{"compound": "calcium metatantalate", "space_group": "C2/m, No. 12", "system": "holes", "method": "HSE06 + spin-orbit coupling", "Seebeck coefficient at 600 K (doping 1e+18 per cm³) [μV/K]": 770, "Seebeck coefficient at 600 K (doping 1e+19 per cm³) [μV/K]": 572, "Seebeck coefficient at 600 K (doping 1e+20 per cm³) [μV/K]": 376, "Seebeck coefficient at 600 K (doping 1e+21 per cm³) [μV/K]": 200}
{"compound": "Pd₃Ni₇ intermetallic", "space_group": "P6̄m2, No. 187", "method": "TPSS", "density of states within about 0.4 eV of the Fermi level [states/eV per atom]": 1.600, "spin polarisation near the Fermi level [%]": -61.11, "largest spin moment on one atom [μB]": 0.769}